First-principles data

| Compound | Symmetry | Functional | Result |
|---|---|---|---|
| SrLa | R$\bar{3}$m | DFT (PBEsol) | volume of the conventional unit cell (hexagonal axes) 246.3 Å³; number of formula units Z 3 |
| In$_{4}$PAs$_{2}$Sb | Amm2 | GFN1-xTB (tight binding) | volume of the conventional unit cell 460.3 Å³; number of formula units Z 2; volume per atom 28.77 Å³ |